Computed values

compound & symmetry & functional & heat of formation [eV per atom] \\
\hline
AgTeSe$_2$ & I4mm & r²SCAN & 0.0 \\
KAcTe$_2$ (potassium actinium telluride) & P6$_3$/mmc & r2SCAN+rVV10 & -1.7 \\